Simulation summary

Formula; Symmetry; Theory; Result
rhombohedral GdSiO; R-3m; r2SCAN; "conventional cell volume (hexagonal axes) 320.6 Å³; number of formula units Z 6"
hexagonal Hf-Mn-Fe compound Hf2MnFe3; P63/mmc; r2SCAN; "unit cell volume 175.9 Å³; number of formula units Z 2"
monoclinic W2HfSnTe8 (tungsten hafnium tin telluride); C2/m; PET-MAD-S 1.6 (machine-learned potential); "cell volume V 726.8 Å³; number of atoms in the cell 24"
Zn3Se2Te; Pmm2; PBEsol; volume of the unit cell (Z = 2) 289.6 Å³